DFT results

Task: estimate the DFT (r2SCAN) result for orthorhombic Co2YSiC in Cmcm.
Answer: EF-referenced center of mass of the occupied C 2p partial DOS -4.26 eV

Q: What does DFT (r2SCAN) give for Co2Zn in I4/mmm?
A: The ρλ figure of merit along the worst transport axis is 12.9 ×10⁻¹⁶ Ω m² and the current spin polarization is 49 %.

Q: What does DFT (r2SCAN) give for rhombohedral MgCd4S4Se in R3m ((11-20) in-plane biaxial strain of +2.4%) (remark: doubtful)?
A: The static dielectric constant κ is 9.

Q: What does DFT (r2SCAN) give for PdCu4Zn in C2/m?
A: The magnitude of the Zn quadrupole coupling constant is 6.96 MHz and the highest Zn NQR frequency is 2.02 MHz.

Task: estimate the r²SCAN+U result for monoclinic Ti7MnSr5Ba3O24 in Cm.
Answer: O 2p PDOS per atom integrated over occupied states 5.1 and occupied O 2p band center relative to the valence band maximum -2.21 eV

Q: What does DFT (r2SCAN) give for Cu3AsTe4 in I-42m (-2% uniaxial strain along [100])?
A: The DOS within ~0.2 eV of EF is 0.327 states/eV per atom, the strain-induced change in total energy is 1.429 meV atom⁻¹ and the stress along the uniaxial loading direction (positive for tension) is -0.841 GPa.

Task: estimate the r²SCAN with HSE06 band edges result for the Re/CdZnTe2(001) contact (remark: this method failed a lab check: a barrier's change between two contacts on one III–V crystal; this method failed a lab check: a barrier's change between two nitrides or other such compounds on Si or Ge).
Answer: n-type Schottky barrier height 0.92 eV and p-type Schottky barrier height 0.56 eV

Q: What does HSE06 + SOC give for orthorhombic SrLiAs in Pnma?
A: The undoped Seebeck coefficient α at 900 K (scattering rate ∝ DOS) is 225 uV/K.

Task: estimate the r²SCAN+U result for tetragonal Mn2CeGe4O12 in P4/nbm.
Answer: NN Ge–O separation 1.74 angstrom, NN Mn–O separation 2.13 angstrom and NN Ce–O separation 2.35 angstrom

Task: estimate the r²SCAN+U result for rhombohedral VSc3Na3O8 in R-3m.
Answer: average volume per atom 12 A^3/atom

Q: What does r²SCAN + SOC give for holes in hexagonal CuBaAs in P-6m2 (remark: The undoped crystal's own electrons and holes change the coefficient by 10 μV/K or more up to 10¹⁸ per cm³ at 300 K, up to 10¹⁹ at 600 K and up to 10²⁰ at 900 K, and the second set's often at heavier doping and lower temperature too. Those values hang on the gap, and on giving electrons and holes the same relaxation time. r2SCAN usually makes a gap too narrow. HSE06 gives these bands a gap of 0.55 eV)?
A: The Seebeck coefficient at 900 K and a carrier concentration of 1e+18 cm⁻³ is 86 uV/K, the Seebeck coefficient at 900 K and a carrier concentration of 1e+19 cm⁻³ is 91 uV/K, the Seebeck coefficient at 900 K and a carrier concentration of 1e+20 cm⁻³ is 124 uV/K and the Seebeck coefficient at 900 K and a carrier concentration of 1e+21 cm⁻³ is 74 uV/K.

Task: estimate the DFT (r2SCAN) result for Au2ZrGa in I4/mmm.
Answer: ε2^inter(3 eV) 12 and ε2^inter(5 eV) 7.7

Task: estimate the DFT (r2SCAN) result for rhombohedral rubidium niobate (RbNbO3) in R3m.
Answer: highest zone-centre vibrational wavenumber excluding the longitudinal-optical (LO) shift 609 cm-1, Raman efficiency of the most intense line between 120 and 400 cm⁻¹ 1781.8 10⁻⁹ per cm and steradian, integrated intensity of the strongest Raman peak between 120 and 400 cm⁻¹ relative to the whole spectrum 29 % and Raman efficiency summed over all non-longitudinal modes between 120 and 400 cm⁻¹ 3873.6 10⁻⁹ per cm and steradian

Task: estimate the r²SCAN+rVV10 with HSE06 band edges result for a Se vacancy in 2H-molybdenum sulfide selenide (at the allowed chemical potentials that minimize its formation energy).
Answer: E_form (EF at midgap) 1.69 eV

Q: What does DFT (r2SCAN) give for trigonal Al2Zn7 in P-31m?
A: The ρλ figure of merit along the worst transport axis is 8.80 ×10⁻¹⁶ Ω m².

Task: estimate the DFT (r2SCAN) result for monoclinic ZnMgBa in P21/c.
Answer: formation energy per atom -0.1 eV per atom

Task: estimate the r²SCAN+rVV10 result for a configurationally random alloy of Ge0.875Pd0.125S in Pnma (remark: The cell didn't keep the structure that is given, since its atoms moved up to 1.1 Å from their sites, so its values are those of a distorted form).
Answer: avg. interatomic distance for bonded Ge–S pairs 2.43 angstrom and avg. interatomic distance for bonded Pd–S pairs 2.45 angstrom

Q: What does DFT (r2SCAN) give for cubic Ag2MgLa in Fm-3m?
A: The average volume per atom is 24 A^3/atom.

Task: estimate the DFT (r2SCAN) result for monoclinic Zn3PdMg in P21/m.
Answer: hyperbolic spectral bandwidth Δ(ħω) 0.00 eV and avg. Im ε_inter for λ from 800 to 2500 nm 65

Task: estimate the DFT (r2SCAN) result for orthorhombic WLa2O6 in P212121 (300 K).
Answer: median phonon mean free path for heat conduction 36 nm, median group velocity of heat-carrying phonons 2.3 km/s and median phonon scattering time for heat-carrying modes 14 ps

Q: What does r²SCAN+U and HSE06 give for Bi2FeCrO6 in R3?
A: The wavenumber of the most intense infrared band is 273 cm-1, the absolute infrared intensity of the most intense band is 1838 km/mol, the total intensity of the IR-active modes is 11569 km/mol and the highest longitudinal-optic (LO) polar mode frequency is 677 cm-1.

Task: estimate the r²SCAN + SOC result for orthorhombic AlNi14Co in Amm2.
Answer: m_orb(Co) for M ∥ b 0.074 μB and m_orb(Co) for M ∥ c 0.067 μB

Q: What does TPSS give for orthorhombic Nb3Si in Pmmn?
A: The formation energy per atom is -0.2 eV per atom.

Q: What does DFT (r2SCAN) give for the Tl/Ge(111) contact?
A: The γ_int is 0.563 J/m^2.

Task: estimate the r²SCAN+rVV10 result for monoclinic YKRb2Br6 in P21/c.
Answer: NN Y–Br separation 2.78 angstrom, NN K–Br separation 3.15 angstrom and NN Rb–Br separation 3.40 angstrom

Q: What does DFT (r2SCAN) give for monoclinic Sn2Ga4In in C2/c?
A: The average In Bader charge is 0.28 e, the average Ga Bader charge is -0.04 e and the average Sn Bader charge is -0.07 e.

Task: estimate the DFT (PBEsol) result for trigonal ZnCdSnO3 in P-3m1.
Answer: average volume per atom 13 A^3/atom

Q: What does r²SCAN+U shifted to the HSE06 gap give for tetragonal CrCoNiO4 in P4122?
A: The calculated absorption onset energy minus bandgap is 0.10 eV, the E_onset (direct absorption, α = 10/μm) is 2.19 eV, the direct absorption coefficient at 589 nm is 7.2 per μm and the photovoltaic efficiency limit of a 0.5 μm film from direct optical transitions is 26.1 %.

Q: What does r²SCAN+rVV10 give for Pt2Ge(10-10) covered by Ni5Ge3(110)?
A: The W_sep is 3.14 J/m^2, the shortest interfacial contact distance is 2.40 angstrom and the contact potential is -0.43 eV.

Q: What does r²SCAN shifted to the HSE06 gap give for RbSbSeO6 in P312?
A: The n∞ is 1.74, the electronic contribution to the dielectric constant is 3.02, the n at 589 nm is 1.76, the long-wavelength refractive-index anisotropy is 0.071, the birefringence at a wavelength of 589 nm is 0.078 and the constringence is 40.

Q: What does DFT (r2SCAN) give for Zr2SeS2 in C2/c?
A: The ρλ figure of merit along the worst transport axis is 29.3 ×10⁻¹⁶ Ω m².

Q: What does DFT (r2SCAN) give for monoclinic AlKP2S7 in C2?
A: The hull distance is 0.0 meV atom⁻¹, the atomization energy per atom is 3.65 eV per atom and the ρ is 2.21 g cm⁻³.